[GGA-PBEsol] TiSn3Sb5 in No. 218: volume = 27 Å³/atom
[HSE06+SOC] AgAlTeS in Cc, electrons: Seebeck coefficient at 900 K (doping 1e+18 per cm³) = -427 μV/K, Seebeck coefficient at 900 K (doping 1e+19 per cm³) = -236 μV/K, Seebeck coefficient at 900 K (doping 1e+20 per cm³) = -100 μV/K
[r²SCAN] Ba4ZnIr3O12 in No. 166: states at the Fermi level per eV per atom of its element (Ba 5d) = 0.11, states at the Fermi level per eV per atom of its element (Zn 3d) = 0.021, states at the Fermi level per eV per atom of its element (Ir 5d) = 1.69, states at the Fermi level per eV per atom of its element (O 2p) = 0.37
[r²SCAN] Na4HgTl3 in No. 115: reflectance (450 nm) = 61 %, reflectance (550 nm) = 71 %, reflectance (633 nm) = 72 %, reflectance (650 nm) = 71 %
[HSE] LaIrSbO6 in No. 149, (11-20) surface plane, 7.9 Å film: largest spin moment on one atom = 0.591 μB
[r2SCAN shifted to the HSE06 gap+SOC] Cs3Pb2(CO3)3I in No. 12: onset of direct absorption at 1 per μm = 4.11 eV, calculated onset above band gap = 0.13 eV, onset of direct absorption at 10 per μm = 4.23 eV, direct absorption at 589 nm = 0.00 per μm, efficiency of an ideal solar cell 0.5 μm thick by direct absorption = 0.0 %
[r²SCAN] ordered LaPd2Sb1.5As0.5 in No. 115: states at the Fermi level = 0.35 per eV per atom
[r²SCAN] Au6GaBi in No. 123: unscreened plasma energy of free electrons = 5.17 eV, least unscreened plasma energy over polarisations = 5.04 eV, lowest plasmon = 10.02 eV, plasmonic quality −ε1/ε2 at 633 nm = 0.85, sunlight absorbed by an opaque piece = 29 %, daylight through a 10 nm film = 24 %
[r2SCAN+rVV10] ordered CuAlTe1.5Se0.5 in No. 5: vibrational free energy (50 K) = 30 meV/atom, vibrational free energy (100 K) = 25 meV/atom, vibrational free energy (200 K) = 3 meV/atom, vibrational free energy (298 K) = -29 meV/atom, vibrational free energy (600 K) = -171 meV/atom, vibrational free energy (1000 K) = -419 meV/atom
[r2SCAN with HSE06 band edges] Y2ScN3 in Immm, N vacancy, site 4j at 0.5 0 0.16, in the growth that favours it most (remark: further charges may be stable; By its imaginary polar vibration the perfect crystal would distort at 0 K, and these numbers are for the undistorted form; Its formation energy is below zero at every Fermi level, so either the crystal takes up this defect in bulk, or a competing phase that would limit it isn't listed): formation energy with Fermi level at valence band top (charge +3) = -3.07 eV, formation energy with Fermi level at valence band top (charge +2) = -2.80 eV
[r2SCAN with HSE06 band edges] ZrOs on GaP(001) (remark: this method failed its lab check): electron barrier = 0.88 eV, hole barrier = 1.36 eV
[r²SCAN] MgAl2PbO6 in No. 146: electron effective mass = 0.38 m_e
[r²SCAN] Zr4CN in No. 74 (remark: the magnetic order is undecided): largest atomic moment = 0.04 μB, magnetisation = 0.05 T, size of the spin polarisation at Fermi level = 34 %, lead of parallel spins over the best other order = 4 meV per magnetic atom
[r2SCAN+rVV10] CoPt(001)/Sr2Nb5O9(001): work of separation = 1.98 J/m², shortest distance across = 2.14 Å, contact potential = 1.62 eV
[r²SCAN] BaMg4Zn2 in No. 65: interband ε2 (3 eV) = 6.5, interband ε2 (5 eV) = 1.7
[r²SCAN] Sc2Rh5ZnB2 in No. 127: resistivity at 300 K = 36 μΩ cm